Compound, Symmetry, Functional, Result
Al2Ga2N3P, Cm, LDA, conventional cell volume 202.3 Å³; number of atoms in the cell 16
Ba₂InO₃Cl, #129, r2SCAN+rVV10, conventional cell volume (Z = 2) 266.3 Å³
Na₃O(NO₂), #38, r2SCAN, conventional cell volume (Z = 2) 193.5 Å³
Pb₆CdSe₇, #139, PBEsol, conventional cell volume (Z = 2) 773.2 Å³; volume per atom 27.62 Å³
Pb4ZnSeTe4, Cm, PET-MAD-S 1.6 (machine-learned potential), conventional cell volume (20 atoms) 687.5 Å³; volume per atom 34.38 Å³
RbIn₄I₅, #87, PBE0+SOC, conventional cell volume 901.1 Å³; number of formula units Z 2
TiMo2AlC2, P63/mmc, r2SCAN, conventional cell volume 144.8 Å³; number of formula units Z 2
Pb2LuSbO6, R3, r2SCAN, "conventional cell volume (hexagonal axes, 30 atoms) 426.3 Å³"
TaZrInGa, #99, PET-OMAD-S (machine-learned potential), conventional cell volume (4 atoms) 73.78 Å³; volume per atom 18.44 Å³
CdZn₂S₃, #44, PBE, conventional cell volume 263.7 Å³; number of atoms in the cell 12
Ba2PtAu, Amm2, SevenNet-l3i5 (machine-learned potential), conventional cell volume (8 atoms) 261.5 Å³
CdHg2BeTe4, I-4, r2SCAN, conventional cell volume (16 atoms) 505.9 Å³
Cd₂ZrN₂, #164, HISS, conventional cell volume (Z = 1) 73.13 Å³
Zr9Al8C6, P-3, r2SCAN, conventional cell volume (23 atoms) 363.2 Å³; volume per atom 15.79 Å³
ScIrS₃, #62, r2SCAN+rVV10, conventional cell volume 342.8 Å³; number of atoms in the cell 20
HoPtIn, #189, r2SCAN, conventional cell volume 192.3 Å³; number of atoms in the cell 9
Sr2Ag, I4/mcm, r2SCAN, conventional cell volume (Z = 4) 458.8 Å³
β-magnesium dichloride, #164, MACE-MPA-0+D3(BJ) (machine-learned potential), conventional cell volume 66.61 Å³; number of atoms in the cell 3
Sr₃Ni₂Sb₄, #12, r2SCAN+rVV10, conventional cell volume 490.1 Å³; number of atoms in the cell 18; volume per atom 27.23 Å³
Ba₂SrZr₃O₉, #164, PBE, conventional cell volume (15 atoms) 224.8 Å³
HfTi3N2, Amm2, r2SCAN+rVV10, conventional cell volume 155.6 Å³; number of formula units Z 2; volume per atom 12.97 Å³
La₂Ta₄O₁₃, #139, r2SCAN, conventional cell volume 493.6 Å³; number of formula units Z 2
La3Mg7Tl4, Immm, r2SCAN, conventional cell volume 751.2 Å³; number of formula units Z 2
ZnInAlSeTe₃, #1, MACE-MPA-0 (machine-learned potential), conventional cell volume (Z = 1) 221.6 Å³; volume per atom 31.66 Å³
TiW₃, #123, r2SCAN, conventional cell volume 63.12 Å³; number of atoms in the cell 4
YTaS₄, #10, r2SCAN+D3(BJ)+SOC, conventional cell volume 137.5 Å³; number of atoms in the cell 6
GdMnSi₂, #141, PBE+U, conventional cell volume (Z = 8) 552.0 Å³
LiCdAlF6, P6322, r2SCAN+rVV10, conventional cell volume (18 atoms) 201.2 Å³
In5P2As3, I-4m2, GFN1-xTB (tight binding), conventional cell volume 548.8 Å³; number of atoms in the cell 20; volume per atom 27.44 Å³
KAg₃Se₂, #164, PBEsol, conventional cell volume 169.5 Å³; number of atoms in the cell 6; volume per atom 28.26 Å³
InGa₄AlN₆, #156, PET-OMAD-S (machine-learned potential), conventional cell volume (12 atoms) 142.6 Å³
NbRu2Ti, Fm-3m, PBE, conventional cell volume (16 atoms) 244.9 Å³; volume per atom 15.31 Å³